Computed values

According to r2SCAN+rVV10, Im-3m Na(100) on I4/mmm Sr3Ti2O7(001) (remark: this method failed a lab check: work of separation) has a work of separation of 0.507 J/m². According to r2SCAN+rVV10 shifted to the HSE06 gap, IrSbS4 (C2/m) has a refractive index at long wavelengths of 3.14, an electronic permittivity of 9.88, a refractive index at 589 nm of 3.75, a birefringence at long wavelengths of 0.617, a birefringence at 589 nm of 0.951 and an onset of direct absorption at 1 per μm of 2.19 eV. At the DFT-r2SCAN level, intermetallic Sc4AgAl12 (Im-3m, #229) shows a bulk modulus of 92 GPa. At the DFT-r2SCAN level, intermetallic MgHf2In3 (Cmmm, #65) shows a permittivity at 633 nm (ε1) of 7.3 and a permittivity at 633 nm (ε2) of 23. According to r2SCAN+U, by a search for non-collinear orders, Fe3Mo2O9 (P21) has a net moment with spins free to turn of 0.37 μB per formula unit. According to r2SCAN+rVV10, CsHIBr (Pm) has a formation energy of -1.01 eV per atom. At the DFT-PBEsol level, SnGe7Si4 (P1, #1) (biaxial ε_∥ = -1.6%, (001) plane) (remark: without LO-TO splitting) shows a highest zone-center phonon of 474 cm⁻¹. According to r2SCAN+rVV10, C16H10 (P2_1/c, #14) has an electrons per atom (filled shells, C 2p) of 3.1, a band centre from the valence band top (filled shells, C 2p) of -5.37 eV, an electrons per atom (filled shells, H 1s) of 0.7 and a band centre from the valence band top (filled shells, H 1s) of -6.08 eV. According to r2SCAN+rVV10, NiPtBi (P-3m1) has a resistivity times mean free path along worst axis of 29.6 ×10⁻¹⁶ Ω m² and a spin polarisation of current of 52 %. According to DFT-HSE06, Li2Mg3GeSi (R3m, #160) has a computed band gap of 0.37 eV. At the r2SCAN+rVV10 level, Sr6BiSb2As (P2_1/c, #14) shows an elastic constant (C44) of 11.9 GPa, an elastic constant (C55) of 6.5 GPa, an elastic constant (C66) of 15.3 GPa, an elastic constant (C15) of -1.8 GPa, an elastic constant (C25) of -3.7 GPa and an elastic constant (C35) of 0.3 GPa. According to DFT-HSE06, substitutional As next to substitutional Si in Ge (germanium) has a binding energy (positive if they attract) (As_Ge(+1) + Si_Ge(0) → As_Ge–Si_Ge(+1)) of -0.01 eV.